DFT results

SrMgNI [P-6m2] | PET-OMat-S (machine-learned potential) | cell volume: 178.6 Å³ | number of atoms in the cell: 8
WSi3C4 [Amm2] | DFT-PBEsol | cell volume (Z = 2): 177.3 Å³
Nb2RuCu [P4/mmm] | DFT-HSE06 | cell volume: 60.16 Å³ | number of atoms in the cell: 4
orthorhombic ordered Mg$_{0.5}$Cd$_{0.5}$S [Pmc2$_1$] | DFT-HSE06 | cell volume (8 atoms): 192.4 Å³ | volume per atom: 24.05 Å³